Calculated properties

With r²SCAN, we obtain for CsBe4(BO3)3 [Pnma] (at 300 K) a cutoff frequency for 50% of the phonon heat transport of 100 1/cm and a cutoff frequency for 90% of the phonon heat transport of 426 1/cm.
Calculations on Cl₄KTl [I4₁/a] with r2SCAN+rVV10 (remark: without LO-TO splitting) yield a highest Γ-point phonon frequency of 285 1/cm.